First-principles data

CdRbAsBr3Cl3 (space group #1); PBE0+SOC; cell volume V (9 atoms) 308.1 Å³; volume per atom 34.24 Å³
FeSi2 (space group #64); MS2; unit cell volume 584.6 Å³; number of atoms in the cell 48; volume per atom 12.18 Å³
CuCo3 (space group #194); SCAN+rVV10; unit cell volume 85.73 Å³; number of atoms in the cell 8
BiPTe2I2 (space group Pm); r2SCAN+D3(BJ); unit cell volume (6 atoms) 211.4 Å³
MoWSe4 (space group #59); rev-vdW-DF2; unit cell volume 246.8 Å³; number of formula units Z 2
CoAlSi (space group P21/m); DFT-PBEsol; unit cell volume 80.07 Å³; number of atoms in the cell 6
MgZn3SSe3 (space group P3m1); r2SCAN+D4; volume of the unit cell 180.3 Å³; number of atoms in the cell 8; volume per atom 22.54 Å³
LaTi2Co2 (space group Fmmm); DFT-r2SCAN; unit cell volume (20 atoms) 352.2 Å³